DFT results

r²SCAN predicts that O12 Rb2 Te3 Zr1 (R-3m) has a volume of the unit cell (hexagonal axes) of 823.0 Å³, a number of atoms in the cell of 54 and a volume per atom of 15.24 Å³.

r²SCAN predicts that Cl1 F6 Rb2 (I4/mmm) has a volume of the unit cell (18 atoms) of 316.1 Å³.

PBEsol predicts that chalcopyrite BeSiAs2 (I-42d) has a volume of the unit cell (16 atoms) of 301.2 Å³ and a volume per atom of 18.82 Å³.

r²SCAN gives LaYRhGe (Amm2) a volume of the unit cell of 191.8 Å³ and a number of formula units Z of 2.

SevenNet-l3i5 (machine-learned potential) predicts that the gallium bismuth aluminum oxide GaBi2AlO6 (R3) has a volume of the unit cell (hexagonal axes) of 356.4 Å³ and a number of atoms in the cell of 30.

LDA gives S2 Sb2 Sn1 Te2 (R3m) a volume of the unit cell (hexagonal axes) of 557.3 Å³, a number of formula units Z of 3 and a volume per atom of 26.54 Å³.

SG4 predicts that Heusler TiFe2Sn has a volume of the unit cell of 212.3 Å³ and a number of atoms in the cell of 16.

r²SCAN gives the cadmium tin oxide CdSn2O5 (Cmcm) a volume of the unit cell (Z = 4) of 450.1 Å³ and a volume per atom of 14.07 Å³.

r2SCAN+rVV10 predicts that the calcium hafnium nitride Ca2Hf3N5 (R-3m) has a volume of the unit cell (hexagonal axes) of 376.8 Å³, a number of atoms in the cell of 30 and a volume per atom of 12.56 Å³.

PBEsol+D3(BJ) predicts that K3AlF6 (I4/m) has a volume of the unit cell (20 atoms) of 295.7 Å³.

PET-OMat-S (machine-learned potential) gives La2CH2 (I-4m2) a volume of the unit cell of 262.3 Å³, a number of atoms in the cell of 10 and a volume per atom of 26.23 Å³.

PET-OMat-S (machine-learned potential) gives the lanthanum cobalt oxide LaCoO3 (Imma) a volume of the unit cell of 230.6 Å³ and a number of formula units Z of 4.

PBEsol predicts that the strontium zinc arsenide Sr2Zn2As3 (C2/m) has a volume of the unit cell of 653.0 Å³ and a number of formula units Z of 4.

PBEsol gives the manganese boride Mn5B2 (C2/c) a volume of the unit cell of 254.4 Å³ and a number of formula units Z of 4.

r²SCAN gives CdZn2Sb2 (P-3m1) a volume of the unit cell (5 atoms) of 120.7 Å³.

PET-MAD-S 1.6 (machine-learned potential) gives Hf2CN (C2/m) a volume of the unit cell of 193.3 Å³, a number of formula units Z of 4 and a volume per atom of 12.08 Å³.

optB88-vdW predicts that Al1 Ca1 H1 Si1 (P3m1) has a volume of the unit cell (4 atoms) of 69.41 Å³ and a volume per atom of 17.35 Å³.

r²SCAN gives BaAuZn2Ga (I4mm) a volume of the unit cell (Z = 2) of 222.3 Å³.

r2SCAN+U+rVV10 predicts that Br4 Fe2 O1 (C2/m) has a volume of the unit cell of 405.0 Å³ and a number of atoms in the cell of 14.

PBE predicts that the erbium nickel germanide ErNi6Ge4 (P-6m2) has a volume of the unit cell of 150.7 Å³ and a number of formula units Z of 1.

r²SCAN gives the magnesium rhodium zinc silicide MgRh2Zn3Si2 (P3m1) a volume of the unit cell of 119.0 Å³, a number of formula units Z of 1 and a volume per atom of 14.88 Å³.

PET-OMat-S (machine-learned potential) gives K2NiF4-type Ca2SiO4 a volume of the unit cell (14 atoms) of 152.7 Å³.

PBEsol gives the lutetium tantalum oxide LuTaO4 (Cmmm) a volume of the unit cell of 153.1 Å³ and a number of formula units Z of 2.

HSE06 predicts that Cd23PtSe24 (P-1) has a volume of the unit cell of 1184 Å³ and a number of formula units Z of 1.